- Ge2SeS (P21/m): DFT (r2SCAN) average electronic permittivity ε_el 11.80, orientationally averaged static dielectric constant ε(0) 18.7, average polar phonon energy 31 meV, ⟨ħω_ph⟩ 20 meV
- hexagonal Pb7Cl2F12 (P-6, #174): DFT (r2SCAN) average electronic permittivity ε_el 3.69
- orthorhombic LaBiF6 (Amm2, #38): DFT (r2SCAN) average electronic permittivity ε_el 3.04